formula	space group	theory	result
Ni2IrSi	P4/mmm	r²SCAN	unit cell volume (Z = 1) 46.64 Å³
InGaSeTe	P-6m2	optB88-vdW	unit cell volume 248.2 Å³; number of atoms in the cell 8; volume per atom 31.03 Å³
Bi3SbTe6	Cm	r2SCAN+D3(BJ)	unit-cell volume 696.6 Å³; number of formula units Z 2
pyrochlore lutetium pyrogermanate	Fd-3m	r²SCAN	cell volume 945.1 Å³; number of atoms in the cell 88; volume per atom 10.74 Å³
NaTaOCl4	C2	SevenNet-0+D3(BJ) (machine-learned potential)	unit cell volume (14 atoms) 313.2 Å³
strontium hafnium sulfide	Pnma	r2SCAN+rVV10	unit cell volume 448.2 Å³; number of formula units Z 4
CsH2S3	P1	r2SCAN+rVV10	cell volume (12 atoms) 305.9 Å³
TaGe	Fm-3m	LDA	unit cell volume (Z = 4) 137.4 Å³
Y2GeSe	R-3m	r2SCAN+rVV10	unit cell volume (hexagonal axes) 297.6 Å³; number of formula units Z 3
gallium nitride	R-3m	r²SCAN	conventional cell volume (hexagonal axes) 143.9 Å³; number of formula units Z 6
ZrCo2Zn	Fm-3m	PET-OMat-S (machine-learned potential)	cell volume V 219.2 Å³; number of formula units Z 4
B2 YZn	Pm-3m	r²SCAN	volume of the conventional unit cell 45.34 Å³; number of atoms in the cell 2; volume per atom 22.67 Å³